Simulation summary

Within r²SCAN with HSE06 band edges, silicon-site tantalum in zircon-type HfO$_4$Si (optimal growth conditions for forming the defect) (remark: further charges may be stable) is found to have a formation energy at the VBM for charge state +1 of -2.02 eV, a formation energy at the VBM for charge state 0 of 3.17 eV, a formation energy at the VBM for charge state -1 of 9.46 eV, a formation energy at the VBM for charge state -2 of 15.66 eV and a formation energy at the VBM for charge state -3 of 22.41 eV.